Computed values

Formula	Symmetry	System	Functional	Remark	Result
Y2SiCl2	P-3m1	-	r2SCAN+rVV10	-	rms vibrational amplitude of yttrium in the c direction at 298 K 0.094 angstrom; rms vibrational amplitude of yttrium in a direction perpendicular to c at 298 K 0.081 angstrom; rms vibrational amplitude of silicon in the c direction at 298 K 0.087 angstrom; rms vibrational amplitude of silicon in a direction perpendicular to c at 298 K 0.082 angstrom; rms vibrational amplitude of chlorine in the c direction at 298 K 0.101 angstrom; rms vibrational amplitude of chlorine in a direction perpendicular to c at 298 K 0.110 angstrom
DyMoO4Cl	C2/m	Mn on Mo's site, in the growth that favours it most	r2SCAN with HSE06 band edges	further charges may be stable	E_form at the VBM (q = +1) 2.38 eV; E_form at the VBM (q = 0) 3.15 eV; E_form at the VBM (q = -1) 4.75 eV; E_form at the VBM (q = -2) 8.16 eV; E_form at the VBM (q = -3) 12.17 eV